CsTiP2S8 (Cc) was studied in r2SCAN+rVV10, where its valence-band separation E_v1 − E_v2 equals 0.00 eV.
Within r2SCAN+rVV10, C13H11N3O2S (P-1) is found to have a valence-band separation E_v1 − E_v2 of 0.13 eV.
Within r2SCAN+rVV10, Na3Sc2SbTe6 (C2/m) is found to have a valence-band separation E_v1 − E_v2 of 0.20 eV.
KPb2LaBr8 (P2/m) was studied in r2SCAN+rVV10, where its valence-band separation E_v1 − E_v2 equals 0.05 eV.
Within r2SCAN+rVV10, ordered Sr0.75Ca0.25Br2 (R-3m) is found to have a valence-band separation E_v1 − E_v2 of 0.28 eV.
Within r2SCAN+rVV10, KNaHfBr6 (P-31c) is found to have a valence-band separation E_v1 − E_v2 of 0.00 eV.
KSmP2S6 (P21) was studied in r²SCAN, where its valence-band separation E_v1 − E_v2 equals 0.00 eV.
Na4HgP2 (R-3m) was studied in r2SCAN+rVV10, where its valence-band separation E_v1 − E_v2 equals 0.00 eV.